Simulation summary

With DFT (r2SCAN), we obtain for monoclinic dicopper tin trisulfide a cell volume of 479.1 Å³, a number of atoms in the cell of 24 and a volume per atom of 19.96 Å³. With hybrid DFT (HSE06), we obtain for RuRh4Ti5 (P4/mmm, No. 123) a cell volume (Z = 1) of 145.3 Å³ and a volume per atom of 14.53 Å³. With DFT (r2SCAN), we obtain for CaNiCu2 (R-3m, No. 166) a cell volume (hexagonal axes, 36 atoms) of 545.0 Å³ and a volume per atom of 15.14 Å³. Calculations on SrCuBi (I4_1md, No. 109) with DFT (PBEsol) yield a cell volume of 325.5 Å³ and a number of formula units Z of 4. Calculations on kilchoanite (tricalcium disilicate) with DFT (r2SCAN) yield a cell volume of 1278 Å³ and a number of formula units Z of 8. Calculations on ordered Cd0.5Zn0.5O (P3m1, No. 156) with SevenNet-0+D3(BJ) (machine-learned potential) yield a cell volume of 114.3 Å³ and a number of atoms in the cell of 8. Calculations on CuAl2-type dimanganese boride with hybrid DFT (HSE06) yield a cell volume (12 atoms) of 135.7 Å³. With DFT (r2SCAN), we obtain for CoV3P4 (Pm, No. 6) a cell volume of 103.1 Å³ and a number of atoms in the cell of 8.